First-principles data

## InRhF6 (R-3)
DFT (r2SCAN) results
high-frequency relative permittivity: 2.88
ionic dielectric constant ε_ion: 2.47
real part of the refractive index: 1.70
birefringence Δn: 0.048
R (below E_g): 0.067
α_e: 9.61 Å³ per formula unit

## AuScO2 (R-3m)
DFT (r2SCAN) results
valence-band separation E_v1 − E_v2: 1.37 eV

## orthorhombic OsB2
DFT (r2SCAN) results
reflectivity (450 nm): 46 %
reflectivity (550 nm): 56 %
reflectivity (633 nm): 52 %
reflectivity (650 nm): 51 %

## Cu2ZnSiSe3S (Cm)
AMSET without the carriers' screening of phonons (r2SCAN's bands fitted to HSE06's, with spin-orbit coupling) results
ratio of POP to total scattering rate for electrons in the pristine crystal at T = 900 K: 92 %
AMSET n-type PF_best/PF_worst at 900 K and the optimal doping for the best axis: 1.4
AMSET power factor at 900 K and optimal electron doping along the most favourable axis: 9.0 μW/(cm K²)
σ (AMSET, n_e = 10¹⁹ cm⁻³, T = 900 K): 118 S/cm
electron mobility at n = 10¹⁹ cm⁻³ and 900 K (AMSET): 74 cm2/V·s

## BaCdAl (I4/mmm), using the BaMgAl cell parameters
hybrid DFT (HSE06) results
computed energy band gap: 0.00 eV

## Hf2GeN4 (Fd-3m)
r2SCAN, with independent particles results
imaginary part of the film's refractive index at 193 nm: 0.97
refractive index n of the film at 193 nm: 2.22

## Na3SiO3(OH)·H2O (P21/c)
r2SCAN shifted to the HSE06 gap results
optical absorption edge at 1 μm⁻¹ (direct transitions only): 6.48 eV
computed blueshift of the absorption onset from the bandgap: 0.72 eV
optical absorption edge at 10 μm⁻¹ (direct transitions only): 7.18 eV
direct absorption coefficient at 589 nm: 0.00 per μm
ideal solar conversion efficiency of a 0.5 micron thick PV cell without phonon-assisted absorption: 0.0 %

## La3Pd4 (R-3)
rev-vdW-DF2 results
density of states N(E) averaged over approximately E_F ± 0.4 eV: 0.613 states/eV per atom

## HgBeSe2 (I-42d)
DFT (r2SCAN) results
electron polaron coupling constant α: 0.700
electron polaron binding energy: 13 meV
polaron-renormalized electron effective mass: 0.16 m₀
Fröhlich α (holes): 1.20
E_b (hole polaron): 23 meV

## tetragonal InGaAs2(100) [zincblende (110)]/half-Heusler VFeSb(110)
r2SCAN+rVV10 with HSE06 band edges results
valence band offset of InGaAs2 with respect to VFeSb: -0.23 eV
conduction band offset of InGaAs2 with respect to VFeSb: -1.12 eV

## Zr2AuZn3 (Fmmm)
DFT (r2SCAN) results
Fermi-level DOS projected onto Zr 4d orbitals (per eV per Zr atom): 1.09
Fermi-level DOS projected onto Au 5d orbitals (per eV per Au atom): 0.10
Fermi-level DOS projected onto Zn 3d orbitals (per eV per Zn atom): 0.016

## LiBi4Nb3O14 (C2/c), +3% [001]/[010] shear strain
DFT-PBEsol results
hole conductivity effective mass (directional harmonic mean): 1.209 m₀
strain-induced change in total energy: 2.127 meV/atom
τ_shear: 1.690 GPa